DFT results

| Crystal | Symmetry | Functional | Unit cell volume [Å³] | Number of formula units Z |
|---|---|---|---|---|
| TiHfN2 | #187 | PBE | 43.03 | 1 |